DFT results

Formula  Space group  Method  Result
Mg₃H₄O  R3̄m  r²SCAN+rVV10  unit-cell volume (hexagonal axes) 247.2 Å³; number of atoms in the cell 24
silicon dioxide (SiO₂)  Cc  MACE-MPA-0 (machine-learned potential)  unit cell volume (Z = 8) 379.9 Å³